DFT-r2SCAN run on In₂NaPS₂ (I4̄m2) finished: volume of the conventional unit cell (12 atoms) = 318.6 Å³, volume per atom = 26.55 Å³
DFT-r2SCAN run on InS (Pnnm) finished: volume of the conventional unit cell (Z = 4) = 198.7 Å³, volume per atom = 24.84 Å³
PET-OMat-S (machine-learned potential) run on AuPtW (P4/nmm) finished: volume of the conventional unit cell = 98.86 Å³, number of atoms in the cell = 6, volume per atom = 16.48 Å³
DFT-r2SCAN run on Ru₅Ti (Amm2) finished: volume of the conventional unit cell = 166.1 Å³, number of atoms in the cell = 12